Computed values

formula	space group	method	remark	result
La$_{2}$BiNiO$_{6}$	P2$_{1}$/c, #14	r²SCAN+U	-	elastic constant C$_{44}$ 65.0 GPa; elastic constant C$_{55}$ 47.4 GPa; elastic constant C$_{66}$ 55.2 GPa; elastic constant C$_{15}$ 0.2 GPa; elastic constant C$_{25}$ 7.3 GPa; elastic constant C$_{35}$ -8.4 GPa
Sc$_{2}$Mg$_{2}$Ag	I4/mmm, #139	DFT-r2SCAN	-	elastic constant C$_{11}$ 87.1 GPa; elastic constant C$_{12}$ 41.0 GPa; elastic constant C$_{13}$ 48.4 GPa; elastic constant C$_{33}$ 66.1 GPa; elastic constant C$_{44}$ 53.9 GPa; elastic constant C$_{66}$ 43.8 GPa
BaYGaS$_{4}$	P2$_{1}$/m, #11	r²SCAN+rVV10	elastically unstable	elastic constant C$_{46}$ -6.4 GPa
BiO2	I41/amd	DFT-r2SCAN	-	elastic constant C$_{11}$ 200 GPa; elastic constant C$_{12}$ 58.4 GPa; elastic constant C$_{13}$ 91.5 GPa; elastic constant C$_{33}$ 154 GPa; elastic constant C$_{44}$ 5.0 GPa; elastic constant C$_{66}$ 17.1 GPa
C10H4Cl2N2S	P-1	r²SCAN+rVV10	-	elastic constant C$_{44}$ 12.5 GPa; elastic constant C$_{55}$ 2.8 GPa; elastic constant C$_{66}$ 2.5 GPa; elastic constant C$_{14}$ -0.3 GPa; elastic constant C$_{15}$ 1.2 GPa; elastic constant C$_{16}$ 0.2 GPa
Ca$_{2}$PdAlO$_{6}$	P2$_{1}$/c, #14	DFT-r2SCAN	-	elastic constant C$_{46}$ -5.7 GPa
Y2SiAs	Cmcm	DFT-r2SCAN	-	elastic constant C$_{44}$ 35.7 GPa; elastic constant C$_{55}$ 94.3 GPa; elastic constant C$_{66}$ 50.0 GPa
Li2SnSe3	Cc	r²SCAN+rVV10	-	elastic constant C$_{44}$ 12.4 GPa; elastic constant C$_{55}$ 12.2 GPa; elastic constant C$_{66}$ 11.2 GPa; elastic constant C$_{15}$ -1.7 GPa; elastic constant C$_{25}$ -0.7 GPa; elastic constant C$_{35}$ -4.2 GPa